Simulation summary

When MgGeAs₂O₈ [C2/m] is calculated with DD-RSH-CAM, the theoretical band gap is 6.1 eV.
When CsBeF₃ [Pnma] is calculated with r²SCAN, the powder SHG coefficient is 0.00 pm/V and the d_max for E(2ω) ∥ E(ω) is 0.00 pm/V.
We ran r²SCAN+rVV10 on RbLaO₂(0001) (R3̄m)/BAs(110) (F4̄3m) and found that its work of separation per unit area is 0.339 J/m2, its d_min (film–substrate) is 3.51 Å and its interfacial dipole energy is -3.08 eV.
When CsLaTiS₄ [P2₁/m] is calculated with r²SCAN+rVV10, the energy above the ground-state hull is 9 meV/atom, the energy of cohesion is 5.12 eV atom⁻¹ and the D_calc is 3.61 g/cm^3.
In experiments on KAlO2 (Pbca), the formation enthalpy is -1141 kJ/mol (298 K). When orthorhombic KAlO₂ is calculated with r²SCAN, the formation energy from the elements is -2.8 eV atom⁻¹.
We ran r²SCAN on TiAu₂Zn₆ [C2/m] and found that its Ti 3d projected DOS at the Fermi level (states/eV per Ti atom) is 1.40, its Au 5d projected DOS at the Fermi level (states/eV per Au atom) is 0.069 and its Zn 3d projected DOS at the Fermi level (states/eV per Zn atom) is 0.006.
We ran HSE06+D3 on tetragonal CHN [I4mm] (under an applied pressure of 1 GPa) and found that its lowest q = 0 optical phonon frequency ν_opt (minus sign if imaginary) is 232.8 cm⁻¹.
We ran SCAN+rVV10 on SrCa₃Rh(001) surface [P1̄] (t_film = 7.0 Å) and found that its workfunction is 2.7 eV.
We ran r²SCAN shifted to the HSE06 gap on K₂PbHgF₈ [P2/m] and found that its direct absorption edge (α = 1 μm⁻¹) is 4.69 eV, its theoretical blueshift of the absorption onset from the bandgap is 0.22 eV, its direct absorption edge (α = 10 μm⁻¹) is 5.77 eV, its optical absorption coefficient for vertical transitions at a wavelength of 589 nm is 0.00 per μm and its limiting efficiency of a 0.5-micrometre-thick solar cell based on the direct absorption spectrum is 0.0 %.
When CaFe2O4-type SrSc₂O₄ is calculated with r²SCAN, the phonon free energy F_ph(50 K) is 62 meV/atom, the phonon free energy F_ph(100 K) is 61 meV/atom, the phonon free energy F_ph(200 K) is 53 meV/atom, the phonon free energy F_ph(298 K) is 38 meV/atom, the phonon free energy F_ph(600 K) is -47 meV/atom and the phonon free energy F_ph(1000 K) is -215 meV/atom.
When ScZr3Al8 [R3m] is calculated with r²SCAN, the average net Bader charge per Sc atom is 1.37 e, the average net Bader charge per Zr atom is 0.94 e and the average net Bader charge per Al atom is -0.52 e.
When SrAuZn₂Ga [I4mm] is calculated with LDA, the near-Fermi-level density of states (DOS, window half-width ≈ 0.4 eV) is 0.469 states/eV per atom.
We ran r²SCAN+U on NaTlUCl₆ [P3̄1c] and found that its magnetisation μ_0M is 0.079 T.
When (PCl₆)(P₅N₄Cl₁₂) [P2₁/m] is calculated with r²SCAN+rVV10, the energy above the ground-state hull is 10 meV/atom, the energy of cohesion is 3.08 eV atom⁻¹ and the D_calc is 2.16 g/cm^3.
When α-Mg is calculated with r²SCAN, the imaginary part of the interband dielectric function at 3 eV is 2.0 and the imaginary part of the interband dielectric function at 5 eV is 0.35.
When K₂UO₂F₄ [C2/m] is calculated with r²SCAN shifted to the HSE06 gap with spin–orbit coupling, the index of refraction at 589 nm for light polarized 43° from the c-axis is 1.52, the n_b(589 nm) is 1.55 and the index of refraction at 46° to the a-axis for a wavelength of 589 nm is 1.69.
When K₂HgTe₂ [I4/mmm] is calculated with MACE-MPA-0 (machine-learned potential) (remark: doubtful: it relaxed to a cell whose proportions differ from the given one's by over 8%), the lowest q = 0 optical phonon frequency ν_opt (minus sign if imaginary) is 16.12 cm⁻¹.
When BaNbTeO₆ [P3̄1c] is calculated with r²SCAN, the number of 5p electrons per tellurium atom in filled states is 1.4, the centroid of the occupied Te 5p PDOS (E_F = 0) is -7.69 eV, the number of 2p electrons per oxygen atom in filled states is 4.9 and the centroid of the occupied O 2p PDOS (E_F = 0) is -4.86 eV.
When Cs₃BaCa₂H₉ [P3̄m1] is calculated with r²SCAN with spin–orbit coupling, the SOC-induced valence-band spin splitting is 0.00 meV, the valence-band spin-splitting strength α_v is 0.00 eV Å, the magnitude of the conduction-band spin splitting is 0.00 meV and the spin-splitting strength α in the conduction band is 0.00 eV Å.
When ordered Hf₀.₇₅Ti₀.₂₅P [P3m1] (under an applied pressure of 2.5 GPa) is calculated with HSE, the volume is 17 A^3/atom.
When UWB₄ [Cmmm] is calculated with r²SCAN, the bulk modulus is 240 GPa.
We ran r²SCAN+U on Mo2(PO4)3 [P1] and found that its K/G is 1.42, its longitudinal wave speed c_L is 5.51 km/s, its transverse speed of sound is 3.32 km/s, its mean sound speed is 3.67 km/s, its T_Debye is 455 K and its lower limit of lattice thermal conductivity is 1.2 W/mK.
We ran GGA-PBEsol on NaGeO6I [P312] (-2% biaxial strain in the (0001) plane) and found that its lowest q = 0 optical phonon frequency ν_opt (minus sign if imaginary) is 151.5 cm⁻¹.
We ran r²SCAN+rVV10 on MnIr(110) (P4/mmm)/GaAs(110) (F4̄3m) and found that its d_min (film–substrate) is 2.44 Å and its interfacial dipole energy is 0.41 eV.